Simulation summary

[rev-vdW-DF2] MgSn₂ZnO₄ in No. 44: unit-cell volume = 273.6 Å³, number of atoms in the cell = 16
[r2SCAN meta-GGA] LiPt₂Bi₃ in No. 160: unit-cell volume (hexagonal axes) = 430.4 Å³, number of formula units Z = 3
[DFT (PBE)] Ca₂TiNbO₆ in No. 123: unit-cell volume (Z = 1) = 124.1 Å³, volume per atom = 12.41 Å³
[SevenNet-l3i5 (machine-learned potential)] BaAl2HfO6 in R32: unit-cell volume (hexagonal axes) = 332.0 Å³, number of atoms in the cell = 30
[r²SCAN+U+rVV10] MnTiBr₅ in No. 12: unit-cell volume = 784.0 Å³, number of atoms in the cell = 28
[DFT (PBE)] InGa₃As₄ in No. 160: unit-cell volume (hexagonal axes) = 605.5 Å³, number of formula units Z = 3
[r2SCAN meta-GGA] Sc₃TiN₄ in No. 221: unit-cell volume = 86.53 Å³, number of atoms in the cell = 8, volume per atom = 10.82 Å³
[r2SCAN meta-GGA] FeRhPt₃ in No. 63: unit-cell volume = 290.6 Å³, number of atoms in the cell = 20
[SevenNet-l3i5+D3(BJ) (machine-learned potential)] ZrF₄ in No. 13: unit-cell volume = 125.4 Å³, number of atoms in the cell = 10
[PET-MAD-S 1.6 (machine-learned potential)] La2TiN2S2 in P-6m2: unit-cell volume = 133.6 Å³, number of atoms in the cell = 7, volume per atom = 19.08 Å³
[DFT-LDA] A15 Nb₃Al: unit-cell volume (8 atoms) = 133.1 Å³, volume per atom = 16.64 Å³
[r2SCAN meta-GGA] Zn₂ZrO₄ in No. 60: unit-cell volume (Z = 4) = 339.9 Å³
[r2SCAN meta-GGA] AlTaO4 in Cmc21: unit-cell volume = 284.7 Å³, number of formula units Z = 4
[MACE-MPA-0 (machine-learned potential)] SrSO3 in P21/m: unit-cell volume (Z = 2) = 152.4 Å³
[WC] KO in P42/mnm: unit-cell volume = 173.4 Å³, number of atoms in the cell = 8
[r2SCAN meta-GGA] Sc₂CuAl₃ in No. 166: unit-cell volume (hexagonal axes) = 306.8 Å³, number of atoms in the cell = 18, volume per atom = 17.04 Å³
[r2SCAN meta-GGA] SrCo₂Al₉ in No. 36: unit-cell volume (Z = 4) = 804.0 Å³, volume per atom = 16.75 Å³
[DFT (PBEsol)] Pb₂MnZnO₂SeS in No. 156: unit-cell volume = 319.4 Å³, number of atoms in the cell = 16
[PET-OMat-S (machine-learned potential)] Mg₄P₂Se in No. 123: unit-cell volume (7 atoms) = 152.6 Å³
[DFT (PBEsol)] NaGeSb in No. 160: unit-cell volume (hexagonal axes) = 247.4 Å³, number of atoms in the cell = 9
[DFT (PBEsol)] Ni₉Fe₂Sn in No. 71: unit-cell volume = 268.9 Å³, number of formula units Z = 2
[HSEsol] V4ReCu3As4 in I4mm: unit-cell volume (24 atoms) = 333.7 Å³
[DFT (PBEsol)] SrIr₂Si₂ in No. 139: unit-cell volume (Z = 2) = 174.0 Å³
[HSE06 hybrid DFT] BiNbO₄ in No. 13: unit-cell volume = 157.8 Å³, number of atoms in the cell = 12
[DFT (PBE)] CdZnS₂ in No. 160: unit-cell volume (hexagonal axes) = 276.0 Å³, number of formula units Z = 3, volume per atom = 23.00 Å³
[DFT (PBEsol)] V₁₄OsSb in No. 221: unit-cell volume (Z = 1) = 214.9 Å³, volume per atom = 13.43 Å³
[r2SCAN meta-GGA] NbVO₅ in No. 129: unit-cell volume = 186.8 Å³, number of atoms in the cell = 14, volume per atom = 13.34 Å³
[r²SCANh] Sr₃Al₃TaSi₂O₁₄ in No. 150: unit-cell volume (Z = 1) = 292.3 Å³
[r2SCAN meta-GGA] NaBaAgPbSe4 in I-4: unit-cell volume = 478.1 Å³, number of atoms in the cell = 16
[MACE-MPA-0+D3(BJ) (machine-learned potential)] tetragonal SrC₂: unit-cell volume (Z = 2) = 111.0 Å³
[r2SCAN meta-GGA] NbRu2Pt in Fm-3m: unit-cell volume (Z = 4) = 242.7 Å³
[rev-vdW-DF2] TaReTe₄ in No. 59: unit-cell volume = 309.6 Å³, number of atoms in the cell = 12